Calculated properties

Crystal & Space group & Case & experimental value & Method & Remark & Result \\
\hline
Y$_2$Pd$_4$InSi$_3$ & No. 115 & - & - & DFT-r2SCAN & metallic, and in good metals electrons carry most of the heat & bulk over shear modulus 3.17; longitudinal sound speed 5.02 km/s; transverse sound speed 2.37 km/s; mean sound speed 2.66 km/s; Debye temperature 302 K; minimum lattice thermal conductivity 0.79 W/(m K) \\
ZrPd$_2$P$_2$ & No. 164 & - & - & SevenNet-0 (machine-learned potential) & - & lowest optical phonon at the zone centre (negative if imaginary) 90.81 cm⁻¹ \\
RhV$_2$Se$_4$ & No. 12 & - & - & DFT-r2SCAN & - & Curie Weiss temperature -37 K \\
(100) MgTaCoZn surface & No. 216 & ISPIN = 1 & - & DFT-r2SCAN & - & surface energy 1.3 J/m2 \\
ordered Sr$_{0.25}$Ca$_{0.75}$Ag & No. 123 & - & - & DFT-r2SCAN & - & nearest neighbours (Ca–Ag) 3.17 Å; nearest neighbours (Sr–Ag) 3.31 Å \\
ordered LaGa$_{2.5}$Al$_{0.5}$ & No. 38 & - & - & DFT-r2SCAN & - & interband ε2 (3 eV) 13; interband ε2 (5 eV) 11 \\
CaZrSeO$_6$ & No. 149 & ε$_{biax}$ = +0.8% in the (11$\bar{2}$0) plane & - & DFT-HSE06 & - & lattice constant a 5.224 Å; lattice constant c 4.999 Å; density 4.336 g/cm³; mean distance to the nearest neighbour 1.899 Å; shortest distance from O to its first shell of neighbours 1.793 Å; longest distance from O to its first shell of neighbours 1.799 Å \\
ZB InP & - & Se–Cd defect pair (Se$_{\mathrm{P}}$–Cd$_{\mathrm{In}}$) & - & DFT-r2SCAN & - & binding energy (positive if they attract) (Cd_In(-1) + Se_P(+1) → Cd_In–Se_P(0)) 0.48 eV \\
C2 Ni$_5$Ge$_3$ (110)/Im$\bar{3}$m W (110) junction & - & - & - & r2SCAN+rVV10 & - & work of separation 4.42 J/m²; shortest distance across 2.39 Å; contact potential -0.33 eV \\
Hf$_2$Co$_2$In & No. 127 & - & - & DFT-r2SCAN & - & states at Fermi level with spin-orbit coupling 0.66 per eV per atom \\
MgNi$_2$O$_4$ & No. 12 & - & - & DFT-PBEsol & - & spin polarisation near the Fermi level 78.55 %; largest spin moment on one atom 0.841 μB \\
ZnIn$_2$TeSe$_3$ & No. 1 & free carriers (electrons) & - & HSE06 + spin-orbit coupling & - & Seebeck coefficient at 600 K (doping 1e+18 per cm³) -344 μV/K; Seebeck coefficient at 600 K (doping 1e+19 per cm³) -162 μV/K; Seebeck coefficient at 600 K (doping 1e+20 per cm³) -58 μV/K \\
ordered AgSn$_{0.5}$Ge$_{0.5}$Te$_2$ & No. 42 & - & - & vdW-DF3-opt2 & - & density of states within about 0.2 eV of the Fermi level 0.125 states/eV per atom \\
CuMnInSe$_3$ & No. 81 & - & - & r2SCAN+rVV10 with independent particles and HSE06's gap, at long wavelengths & - & long-wave birefringence by independent particles 0.054; long-wave refractive index by independent particles 2.74 \\
Hf$_5$Cd & No. 123 & ε_[100] = +2%, uniaxial & - & DFT-PBEsol & - & lowest optical phonon at the zone centre (negative if imaginary) 53.13 cm⁻¹ \\
Rb$_2$KUF$_6$ & No. 14 & - & - & r2SCAN+U & - & electrons per atom (filled shells, Rb 4p) 6.0; band centre from the valence band top (filled shells, Rb 4p) -12.85 eV; electrons per atom (filled shells, K 3p) 6.0; band centre from the valence band top (filled shells, K 3p) -15.00 eV; electrons per atom (filled shells, U 6d) 0.9; band centre from the valence band top (filled shells, U 6d) -7.04 eV \\
Ba$_3$As$_2$P & No. 189 & free carriers (electrons) & - & r2SCAN + spin-orbit coupling & The undoped crystal's own electrons and holes change the coefficient by 10 μV/K or more up to 10¹⁸ per cm³ at 600 K and up to 10¹⁹ at 900 K, and the second set's often at heavier doping and lower temperature too. Those values hang on the gap, and on giving electrons and holes the same relaxation time. r2SCAN usually makes a gap too narrow. HSE06 gives these bands a gap of 0.91 eV & highest power factor over relaxation time (with a coefficient of at least 100 microvolt per K, 600 K) 16 ×10¹⁰ W/(m K² s) \\
Cd$_2$BeO$_3$ & No. 36 & - & - & DFT-r2SCAN & - & elastic constant (C11) 203 GPa; elastic constant (C12) 112 GPa; elastic constant (C13) 102 GPa; elastic constant (C22) 200 GPa; elastic constant (C23) 117 GPa; elastic constant (C33) 181 GPa \\
TlCu$_4$F$_7$ & No. 71 & - & - & DFT-r2SCAN & - & magnetisation 0.15 T; spin polarisation at Fermi level -100 % \\
KPH4 & Cmcm & - & - & r2SCAN shifted to the HSE06 gap & - & refractive index at 589 nm (along a) 1.72; refractive index at 589 nm (along b) 1.72; refractive index at 589 nm (along c) 1.77 \\
C4H5EuN2O7S & P21/c & - & - & r2SCAN+rVV10 & - & theoretical band gap 0.0 eV \\
ordered SnTe$_{0.25}$Se$_{0.5}$S$_{0.25}$ & No. 10 & - & - & r2SCAN+rVV10 & - & elastic constant (C11) 92.6 GPa; elastic constant (C12) 25.7 GPa; elastic constant (C13) 41.4 GPa; elastic constant (C22) 94.8 GPa; elastic constant (C23) 42.3 GPa; elastic constant (C33) 77.9 GPa \\
CoGa$_3$ & No. 136 & - & a = 6.23, c = 6.431 Å (tetragonal) & r2SCAN-L & - & lattice constant a 6.205 Å; lattice constant c 6.435 Å \\
CoBi$_2$O$_6$ & No. 162 & uniaxially strained by +2.4% along [0001], zero transverse strain & - & DFT-HSE06 & - & largest spin moment on one atom 2.768 μB \\
Pd$_6$GaSn & No. 123 & - & - & DFT-r2SCAN & metallic, and in good metals electrons carry most of the heat & bulk over shear modulus 3.78; longitudinal sound speed 4.55 km/s; transverse sound speed 2.01 km/s; mean sound speed 2.27 km/s; Debye temperature 272 K; minimum lattice thermal conductivity 0.77 W/(m K) \\
Ti$_2$NiP$_5$ & No. 62 & - & - & DFT-r2SCAN & - & states at the Fermi level 0.24 per eV per atom \\
Cr2RuRh & Pmmn & - & - & r2SCAN + spin-orbit coupling & - & magnetic anisotropy constant 0.48 MJ/m³; magnetic anisotropy energy 0.081 meV per magnetic atom \\
Sc4Co & I4/m & -0.5% biaxial strain in the (100) plane & - & DFT-r2SCAN & without LO-TO splitting & top optical phonon 235 cm-1 \\
CO$_2$ & No. 5 & - & - & DFT-r2SCAN & - & energy of formation -0.9 eV/atom \\
BaCeNi$_2$As$_2$ & No. 164 & - & - & DFT-HSE06 & - & sizes of the largest moments within atomic spheres (Ce) 0.94 μB \\
PdIn$_2$ & No. 225 & - & - & DFT-r2SCAN & - & wavelength (dip in reflectance) 530 nm; reflectance (dip in reflectance) 52 % \\
LaPdAuSn & No. 186 & - & - & DFT-r2SCAN & - & colour CIELAB (L*) 70; colour CIELAB (a*) 3; colour CIELAB (b*) 5; colour CIELAB (C*) 6 \\